{"compound": "Y2GaTe", "space_group": "R-3m", "method": "DFT-PBEsol", "conventional cell volume (hexagonal axes) [Å³]": 316.9, "number of atoms in the cell": 12, "volume per atom [Å³]": 26.41}
{"compound": "YPtGe", "space_group": "Amm2", "method": "DFT-r2SCAN", "conventional cell volume [Å³]": 375.1, "number of atoms in the cell": 18}
{"compound": "BaCu2As2", "space_group": "I4/mmm", "method": "DFT-r2SCAN", "conventional cell volume (Z = 2) [Å³]": 208.1, "volume per atom [Å³]": 20.81}
{"compound": "Y2O3", "space_group": "R-3c", "method": "DFT-PBE", "conventional cell volume (hexagonal axes, 30 atoms) [Å³]": 443.0, "volume per atom [Å³]": 14.77}
{"compound": "Co2PtAl3", "space_group": "P3m1", "method": "EAM (force field)", "remark": "doubtful: it relaxed to a cell whose proportions differ from the given one's by over 8%", "conventional cell volume [Å³]": 85.99, "number of atoms in the cell": 6, "volume per atom [Å³]": 14.33}
{"compound": "NbWTi2O8", "space_group": "Pm", "method": "MACE-MPA-0 (machine-learned potential)", "conventional cell volume [Å³]": 140.4, "number of formula units Z": 1, "volume per atom [Å³]": 11.70}
{"compound": "NaCdPbSb", "space_group": "F-43m", "method": "DFT-r2SCAN", "conventional cell volume (16 atoms) [Å³]": 454.3, "volume per atom [Å³]": 28.40}
{"compound": "FeS", "space_group": "Pnma", "method": "DFT-PBE", "conventional cell volume [Å³]": 96.59, "number of atoms in the cell": 8, "volume per atom [Å³]": 12.07}
{"compound": "CsZr2TeS3", "space_group": "I4/mmm", "method": "r²SCAN+rVV10", "conventional cell volume [Å³]": 779.8, "number of formula units Z": 4, "volume per atom [Å³]": 27.85}
{"compound": "MnFeGaO4", "space_group": "Imma", "method": "DFT-r2SCAN", "conventional cell volume (28 atoms) [Å³]": 302.1, "volume per atom [Å³]": 10.79}
{"compound": "TaRu3", "space_group": "P6_3/mmc", "method": "DFT-HSE06", "conventional cell volume (8 atoms) [Å³]": 114.6}
{"compound": "L12 ScAl3", "method": "DFT-r2SCAN", "conventional cell volume (4 atoms) [Å³]": 68.20, "volume per atom [Å³]": 17.05}
{"compound": "Al3V3N8", "space_group": "R3", "method": "DFT-PBEsol", "conventional cell volume (hexagonal axes) [Å³]": 477.0, "number of formula units Z": 3}
{"compound": "Na2CuSb", "space_group": "Cmcm", "method": "r²SCAN+rVV10", "conventional cell volume [Å³]": 382.7, "number of atoms in the cell": 16, "volume per atom [Å³]": 23.92}
{"compound": "Al2NP", "space_group": "P3m1", "method": "PET-MAD-S 1.6 (machine-learned potential)", "conventional cell volume [Å³]": 59.58, "number of formula units Z": 1}
{"compound": "Ga5P2As3", "space_group": "I-4m2", "method": "DFT-PBE", "conventional cell volume (20 atoms) [Å³]": 450.6, "volume per atom [Å³]": 22.53}